Simulation summary

Crystal  Space group  Theory  Result
tetragonal Ag2CdSnTe4  #82  r2SCAN+rVV10  conventional cell volume 533.1 Å³; number of atoms in the cell 16; volume per atom 33.32 Å³
monoclinic Cs3Bi2NbV2O12  #15  r2SCAN meta-GGA  conventional cell volume (80 atoms) 1476 Å³
tetragonal SmFeSi  #129  DFT (PBEsol)  conventional cell volume (6 atoms) 107.5 Å³
orthorhombic Ti2TaSi6  #21  PET-OMAD-S (machine-learned potential)  conventional cell volume 251.6 Å³; number of atoms in the cell 18
Mg5Zr3  I4/mmm  HSE06 hybrid DFT  conventional cell volume (Z = 2) 353.6 Å³
Nb2OsPtSn2  I-42d  r2SCAN meta-GGA  conventional cell volume 483.4 Å³; number of formula units Z 4
trigonal HfAlCN  #156  r2SCAN meta-GGA  conventional cell volume 88.47 Å³; number of atoms in the cell 8
BaBi2S4  R-3m  r2SCAN+rVV10+SOC  conventional cell volume (hexagonal axes, 21 atoms) 582.7 Å³; volume per atom 27.75 Å³
hexagonal Ca3Pu2As3  #193  DFT (PBE)  conventional cell volume (16 atoms) 415.0 Å³
trigonal Nb3Fe8Zn  #156  r2SCAN meta-GGA  conventional cell volume (Z = 1) 158.5 Å³
cubic K3NaO  #221  r2SCAN meta-GGA  conventional cell volume 171.1 Å³; number of atoms in the cell 5
orthorhombic ZrTiSi4  #38  DFT (PBE)  conventional cell volume 187.1 Å³; number of formula units Z 2; volume per atom 15.59 Å³
rhombohedral AuRhO2  #166  r2SCANh  conventional cell volume (hexagonal axes, 12 atoms) 151.1 Å³
cubic WMnRuAl  #216  HSE06 hybrid DFT  conventional cell volume (Z = 4) 211.7 Å³
orthorhombic ThCo2Ni3  #65  r2SCAN meta-GGA  conventional cell volume 166.9 Å³; number of atoms in the cell 12
hexagonal Sc5Ge3  #193  HSE06+D3  conventional cell volume 304.8 Å³; number of atoms in the cell 16; volume per atom 19.05 Å³
cubic scandium(III) hydride (ScH3)  #225  r2SCAN meta-GGA  conventional cell volume 107.0 Å³; number of formula units Z 4
tetragonal YAu2Ge2  #139  r2SCAN+rVV10  conventional cell volume 195.3 Å³; number of formula units Z 2
TiW  Cmmm  DFT (PBE)  conventional cell volume 64.69 Å³; number of atoms in the cell 4
cubic Nb2PdSn  #225  r2SCAN meta-GGA  conventional cell volume 289.0 Å³; number of formula units Z 4; volume per atom 18.06 Å³
NaSnF3  P63mc  r2SCAN meta-GGA  conventional cell volume (Z = 2) 177.0 Å³
AuInCr4S8  F-43m  r2SCAN meta-GGA  conventional cell volume (56 atoms) 1066 Å³
alpha-germanium(II) sulfide  -  r2SCAN+rVV10  conventional cell volume (8 atoms) 168.6 Å³; volume per atom 21.07 Å³
MgHg2SSe2  P3m1  PET-OMat-S (machine-learned potential)  conventional cell volume 134.9 Å³; number of formula units Z 1; volume per atom 22.48 Å³